crystal  space group  method  result
Cu4Gd4Rb2S9  C2/m  r2SCAN  mean atoms-in-molecules (AIM) basin volume for Rb 25.5 Å³; mean atoms-in-molecules (AIM) basin volume for Gd 16.4 Å³; mean atoms-in-molecules (AIM) basin volume for Cu 14.0 Å³; mean atoms-in-molecules (AIM) basin volume for S 27.6 Å³
Pu2FrCl7  Cmmm  r²SCAN+U  mean atoms-in-molecules (AIM) basin volume for Fr 45.2 Å³; mean atoms-in-molecules (AIM) basin volume for Pu 19.9 Å³; mean atoms-in-molecules (AIM) basin volume for Cl 33.1 Å³
Zn3Zr3C  Fd-3m  r2SCAN  mean atoms-in-molecules (AIM) basin volume for Zr 15.1 Å³; mean atoms-in-molecules (AIM) basin volume for Zn 17.7 Å³; mean atoms-in-molecules (AIM) basin volume for C 14.8 Å³
VKOBr4  C2  r²SCAN+rVV10  mean atoms-in-molecules (AIM) basin volume for K 20.4 Å³; mean atoms-in-molecules (AIM) basin volume for V 8.3 Å³; mean atoms-in-molecules (AIM) basin volume for O 14.7 Å³; mean atoms-in-molecules (AIM) basin volume for Br 34.4 Å³
C4H4CuN2O4Re  P21/c  r²SCAN+rVV10  mean atoms-in-molecules (AIM) basin volume for Cu 12.8 Å³; mean atoms-in-molecules (AIM) basin volume for Re 11.7 Å³; mean atoms-in-molecules (AIM) basin volume for C 10.0 Å³; mean atoms-in-molecules (AIM) basin volume for O 17.2 Å³; mean atoms-in-molecules (AIM) basin volume for N 12.9 Å³; mean atoms-in-molecules (AIM) basin volume for H 5.3 Å³
Ga2PdRhLa  P4/nmm  r2SCAN  mean atoms-in-molecules (AIM) basin volume for La 21.6 Å³; mean atoms-in-molecules (AIM) basin volume for Rh 20.2 Å³; mean atoms-in-molecules (AIM) basin volume for Pd 22.7 Å³; mean atoms-in-molecules (AIM) basin volume for Ga 15.6 Å³
SrLaAgTe3  P21/m  r²SCAN+rVV10  mean atoms-in-molecules (AIM) basin volume for Ag 21.9 Å³; mean atoms-in-molecules (AIM) basin volume for Sr 20.9 Å³; mean atoms-in-molecules (AIM) basin volume for La 23.1 Å³; mean atoms-in-molecules (AIM) basin volume for Te 45.4 Å³
AmLi8O6  R-3  r2SCAN  mean atoms-in-molecules (AIM) basin volume for Li 3.0 Å³; mean atoms-in-molecules (AIM) basin volume for Am 15.7 Å³; mean atoms-in-molecules (AIM) basin volume for O 17.2 Å³
Ga8RhY2  P4/mmm  r2SCAN  mean atoms-in-molecules (AIM) basin volume for Y 15.1 Å³; mean atoms-in-molecules (AIM) basin volume for Rh 19.6 Å³; mean atoms-in-molecules (AIM) basin volume for Ga 19.0 Å³
PdIrTi2  P4/mmm  r2SCAN  mean atoms-in-molecules (AIM) basin volume for Ti 9.8 Å³; mean atoms-in-molecules (AIM) basin volume for Ir 20.9 Å³; mean atoms-in-molecules (AIM) basin volume for Pd 20.2 Å³
Au8Ag6Pt  R-3  r2SCAN  mean atoms-in-molecules (AIM) basin volume for Pt 17.9 Å³; mean atoms-in-molecules (AIM) basin volume for Ag 16.3 Å³; mean atoms-in-molecules (AIM) basin volume for Au 18.6 Å³
La4AlGe3  Pmm2  r2SCAN  mean atoms-in-molecules (AIM) basin volume for La 26.5 Å³; mean atoms-in-molecules (AIM) basin volume for Al 24.5 Å³; mean atoms-in-molecules (AIM) basin volume for Ge 30.2 Å³
La3MnAlSe7  P63  r²SCAN+rVV10  mean atoms-in-molecules (AIM) basin volume for La 21.7 Å³; mean atoms-in-molecules (AIM) basin volume for Mn 12.0 Å³; mean atoms-in-molecules (AIM) basin volume for Al 5.8 Å³; mean atoms-in-molecules (AIM) basin volume for Se 32.1 Å³
UTl2GeSe4  P2/m  r²SCAN+rVV10  mean atoms-in-molecules (AIM) basin volume for Tl 30.6 Å³; mean atoms-in-molecules (AIM) basin volume for U 21.1 Å³; mean atoms-in-molecules (AIM) basin volume for Ge 18.7 Å³; mean atoms-in-molecules (AIM) basin volume for Se 31.0 Å³
PbSr2Cl6  P42/mnm  r²SCAN+rVV10  mean atoms-in-molecules (AIM) basin volume for Sr 19.1 Å³; mean atoms-in-molecules (AIM) basin volume for Pb 24.5 Å³; mean atoms-in-molecules (AIM) basin volume for Cl 37.6 Å³
CuPdCaSi2  I-4m2  r2SCAN  mean atoms-in-molecules (AIM) basin volume for Ca 13.0 Å³; mean atoms-in-molecules (AIM) basin volume for Pd 20.5 Å³; mean atoms-in-molecules (AIM) basin volume for Cu 14.8 Å³; mean atoms-in-molecules (AIM) basin volume for Si 17.8 Å³
Ag4TeCl2  Cc  r²SCAN+rVV10  mean atoms-in-molecules (AIM) basin volume for Ag 20.0 Å³; mean atoms-in-molecules (AIM) basin volume for Te 31.3 Å³; mean atoms-in-molecules (AIM) basin volume for Cl 25.4 Å³
Mg3Si2As4  C2/c  r2SCAN  mean atoms-in-molecules (AIM) basin volume for Mg 6.8 Å³; mean atoms-in-molecules (AIM) basin volume for Si 13.1 Å³; mean atoms-in-molecules (AIM) basin volume for As 34.4 Å³
Rb2ZrBi2  Ibam  r²SCAN+rVV10  mean atoms-in-molecules (AIM) basin volume for Rb 33.9 Å³; mean atoms-in-molecules (AIM) basin volume for Zr 20.1 Å³; mean atoms-in-molecules (AIM) basin volume for Bi 67.0 Å³
Co2PdPt4Cu  P4mm  r2SCAN  mean atoms-in-molecules (AIM) basin volume for Co 9.9 Å³; mean atoms-in-molecules (AIM) basin volume for Pd 14.1 Å³; mean atoms-in-molecules (AIM) basin volume for Pt 16.6 Å³; mean atoms-in-molecules (AIM) basin volume for Cu 10.1 Å³
RuZnTlF6  Imma  r2SCAN  mean atoms-in-molecules (AIM) basin volume for Tl 34.4 Å³; mean atoms-in-molecules (AIM) basin volume for Zn 8.4 Å³; mean atoms-in-molecules (AIM) basin volume for Ru 12.4 Å³; mean atoms-in-molecules (AIM) basin volume for F 14.1 Å³
AuZr3N  Cmcm  r2SCAN  mean atoms-in-molecules (AIM) basin volume for Zr 15.4 Å³; mean atoms-in-molecules (AIM) basin volume for Au 28.7 Å³; mean atoms-in-molecules (AIM) basin volume for N 12.8 Å³
PtTe2  P63mc  r²SCAN+rVV10  mean atoms-in-molecules (AIM) basin volume for Pt 20.7 Å³; mean atoms-in-molecules (AIM) basin volume for Te 29.3 Å³
Mo2TeSeS2  P3m1  r²SCAN+rVV10  mean atoms-in-molecules (AIM) basin volume for Mo 13.7 Å³; mean atoms-in-molecules (AIM) basin volume for Te 26.9 Å³; mean atoms-in-molecules (AIM) basin volume for Se 23.8 Å³; mean atoms-in-molecules (AIM) basin volume for S 22.1 Å³
InAgY4O  Cmcm  r2SCAN  mean atoms-in-molecules (AIM) basin volume for Y 18.1 Å³; mean atoms-in-molecules (AIM) basin volume for Ag 39.8 Å³; mean atoms-in-molecules (AIM) basin volume for In 43.4 Å³; mean atoms-in-molecules (AIM) basin volume for O 13.7 Å³
Ga9Rh2Ba3  Immm  r2SCAN  mean atoms-in-molecules (AIM) basin volume for Ba 27.1 Å³; mean atoms-in-molecules (AIM) basin volume for Rh 22.9 Å³; mean atoms-in-molecules (AIM) basin volume for Ga 21.0 Å³
AgRhY  P63/mmc  r2SCAN  mean atoms-in-molecules (AIM) basin volume for Y 14.3 Å³; mean atoms-in-molecules (AIM) basin volume for Rh 23.5 Å³; mean atoms-in-molecules (AIM) basin volume for Ag 20.1 Å³
ScRh3Ga2  Cmmm  r2SCAN  mean atoms-in-molecules (AIM) basin volume for Sc 9.2 Å³; mean atoms-in-molecules (AIM) basin volume for Rh 17.7 Å³; mean atoms-in-molecules (AIM) basin volume for Ga 11.9 Å³
Al8YLa3  P3m1  r2SCAN  mean atoms-in-molecules (AIM) basin volume for La 23.5 Å³; mean atoms-in-molecules (AIM) basin volume for Y 17.6 Å³; mean atoms-in-molecules (AIM) basin volume for Al 21.9 Å³
NbCoRhGa  F-43m  r2SCAN  mean atoms-in-molecules (AIM) basin volume for Nb 13.1 Å³; mean atoms-in-molecules (AIM) basin volume for Co 12.7 Å³; mean atoms-in-molecules (AIM) basin volume for Rh 18.0 Å³; mean atoms-in-molecules (AIM) basin volume for Ga 13.0 Å³
Zr4Al2CN  P-3m1  r2SCAN  mean atoms-in-molecules (AIM) basin volume for Zr 14.6 Å³; mean atoms-in-molecules (AIM) basin volume for Al 25.0 Å³; mean atoms-in-molecules (AIM) basin volume for C 14.2 Å³; mean atoms-in-molecules (AIM) basin volume for N 12.5 Å³
Ra5TeS4  C2/m  r²SCAN+rVV10  mean atoms-in-molecules (AIM) basin volume for Ra 33.0 Å³; mean atoms-in-molecules (AIM) basin volume for Te 53.1 Å³; mean atoms-in-molecules (AIM) basin volume for S 39.9 Å³